Computed values

When Y₅Ge₂B₈ (space group #127) is calculated with r2SCAN, the reflectivity at 450 nm is 39 %, the reflectivity at 550 nm is 42 %, the reflectivity at 633 nm is 43 % and the reflectivity at 650 nm is 43 %.
When an Au₈Sn(110) slab (space group #139) (thickness t = 12.5 Å) is calculated with PBEsol, the WF is 5.08 eV.
When Ru₂Si (space group #12) is calculated with r2SCAN, the plasma frequency is 4.12 eV, the root-mean-square Fermi velocity is 3.71 ×10⁵ m/s, the ρλ is 11.7 ×10⁻¹⁶ Ω m², the lowest Drude plasma frequency is 2.34 eV, the maximum plasma frequency is 4.97 eV and the ρ0λ along the best axis is 8.68 ×10⁻¹⁶ Ω m².
We ran r2SCAN on Nb₃MoGa (space group #74) and found that its ε″ (interband, 3 eV) is 23 and its ε″ (interband, 5 eV) is 14.
We ran r2SCAN on Ti₆Al₂C (space group #225) and found that its lightness in the CIE L*a*b* color space is 76, its colour parameter a* is 1, its b* is -7 and its C* value in CIELAB color space is 7.
When vacancy-mediated Mo diffusion on the Al sublattice in fcc aluminium (space group #225) is calculated with r2SCAN, the barrier to long-range migration in three dimensions is 2.50 eV, the energy at the top of the highest solute-atom jump is 2.50 eV, the diffusion activation energy is 3.19 eV, the vacancy formation energy is 0.79 eV and the Eb(sol–vac) (attraction positive) is 0.10 eV. As measured, Al (phase not stated) has an activation energy of diffusion of 250 kJ/mol (polycrystal, for Mo, 898 to 928 K, EMPA).
When Ca₂Rh₃IrGe₄ (space group #115) is calculated with r2SCAN, the bulk modulus B0 is 117 GPa.
When ScPdSn (space group P-62c) is calculated with r2SCAN, the bare intraband plasma frequency ħω_p is 1.99 eV, the minimum principal-axis bare plasma energy ħω_p,min is 1.26 eV, the energy of the lowest-lying plasmon is 13.79 eV, the total solar absorptance of an opaque surface is 45 %, the T_lum (film thickness 10 nm) is 20 % and the width of the energy range where the principal components of Re ε differ in sign is 0.00 eV.